First-principles data

At the PET-OMat-S (machine-learned potential) level, Fe₄CoCu₃B₄ (space group Amm2, no. 38) shows a cell volume of 219.9 Å³, a number of atoms in the cell of 24 and a volume per atom of 9.162 Å³.

According to SevenNet-l3i5 (machine-learned potential), CsRbSrS₂O₈ (space group R3m, no. 160) has a cell volume (hexagonal axes, 39 atoms) of 655.0 Å³ and a volume per atom of 16.80 Å³.